r²SCAN gives Ce2NiCrS5 (space group Cmc21) a net spin moment of 0.44 μB per atom.

r²SCAN predicts that LaAmS3 (space group Pnma) has a net spin moment of 1.20 μB per atom.